- Ti₃RhPt₂ in P4/mmm: DFT-r2SCAN shortest Ti–Rh bond length 2.68 Å, shortest Ti–Pt bond length 2.78 Å
- C₃₂H₃₀CoN₂O₁₀ in P1̄: r²SCAN+rVV10 shortest H–O bond length 0.99 Å, shortest H–C bond length 1.08 Å, shortest C–O bond length 1.21 Å, shortest N–C bond length 1.34 Å, first-neighbor distance r(C–C) 1.38 Å, shortest Co–O bond length 2.07 Å
- Li₂HfAl₉ in P4/mmm: DFT-r2SCAN first-neighbor distance r(Al–Al) 2.81 Å, shortest Li–Al bond length 2.82 Å, shortest Hf–Al bond length 2.83 Å
- RbHSO₄ (rubidium hydrogen sulfate) in Pc: DFT-r2SCAN shortest H–O bond length 0.99 Å, shortest S–O bond length 1.45 Å, shortest Rb–O bond length 2.90 Å
- Mg7Zn2Ga2 in C2/m: DFT-r2SCAN shortest Zn–Ga bond length 2.73 Å, shortest Mg–Zn bond length 2.74 Å, shortest Mg–Ga bond length 2.78 Å
- LiAcBe₂H₈ in P3̄: DFT-r2SCAN shortest Be–H bond length 1.41 Å, shortest Li–H bond length 1.96 Å, shortest Ac–H bond length 2.50 Å
- La₃RhSn₃ in C2/m: DFT-r2SCAN shortest Rh–Sn bond length 2.70 Å, first-neighbor distance r(Sn–Sn) 2.97 Å, shortest La–Rh bond length 3.16 Å, shortest La–Sn bond length 3.28 Å
- PbTi₂O₆ in C2/m: DFT-r2SCAN shortest Ti–O bond length 1.87 Å, shortest Pb–O bond length 2.13 Å